First-principles data

Within DFT (r2SCAN), Zn₄Pt₃Sr₂ in Cmce is found to have a mean Bader basin volume V_Bader of Sr of 17.6 Å^3, a mean Bader basin volume V_Bader of Pt of 25.1 Å^3 and a mean Bader basin volume V_Bader of Zn of 15.5 Å^3. Within DFT (r2SCAN), CuYP in P6̄m2 is found to have a ΔEf of -1.16 eV atom⁻¹. Fe₂ScSi₂ in I4/mmm was studied in DFT (r2SCAN), where its G equals 62.7 GPa, its modulus of elasticity equals 163 GPa, its Poisson ratio equals 0.30, its ρ_calc equals 4.92 g cm⁻³, its K equals 133 GPa and its universal anisotropy factor AU equals 1.9. W₂O₁₁P₂ in Pnma was studied in DFT (r2SCAN), where its total (electronic + ionic) dielectric constant equals 11.6. The (111) surface of MgNi2Sn in Fm-3m (ending in half a plane of Mg over Ni) was studied in DFT (r2SCAN), where its mean in-plane tensile surface stress equals 1.3 N/m. Zr₃HfSb₄ in P3m1 was studied in DFT (r2SCAN), where its electric field gradient (EFG) Vzz at hafnium nuclei equals -9.25 ×10²¹ V/m², its ηQ(Hf) equals 0.00, its abs(CQ) for Hf equals 754 MHz and its highest Hf NQR frequency equals 161 MHz. Within DFT (r2SCAN), zinc-blende SiGe (uniaxial strain ∥ [001]: +3.6%) is found to have a calculated bandgap of 0.55 eV. In experiments on Si0.5Ge0.5 (alloy, amorphous), the optical gap is 1.45 eV (film, hydrogenated a-Si,Ge:H, about 50 at.% Ge, glow discharge, Tauc plot). Recoil-free γ-ray resonance absorption by ruthenium-99 in HfRu₂Sb in P4/mmm was studied in DFT (r2SCAN), where its ruthenium isomer shift referenced to metallic ruthenium equals -0.51 mm/s, its Ru quadrupole interaction eQV_zz equals -0.23 mm/s, its electric field gradient (EFG) Vzz at ruthenium nuclei equals -2.97 ×10²¹ V/m² and its ηQ(Ru) equals 0.66. Mn₅MgSe₆ in C2/m (at 300 kelvin) was studied in DFT (r2SCAN), where its phonon thermal conductivity along the a axis equals 3.5 W/(m K), its b-axis lattice thermal conductivity equals 2.9 W/(m K) and its κL along c equals 3.4 W/(m K). a-TiO₂–Sc₂O₃–ZrO₂ (89.5 mol% TiO₂, 5.3 mol% Sc₂O₃, 5.3 mol% ZrO₂) was studied in r²SCAN+rVV10 (remark: a learned potential made the glass), where its density d equals 4.02 g cm⁻³. amorphous Si73Ba17Ge10 oxide was studied in r²SCAN+rVV10 (remark: a learned potential made the glass), where its high-frequency dielectric constant equals 2.41 and its static permittivity εs equals 6.80. Within DFT (PBEsol), ZnSrSb in P6₃/mmc is found to have a lowest zone-centre optic mode frequency (negative when imaginary) of -51.06 cm^-1.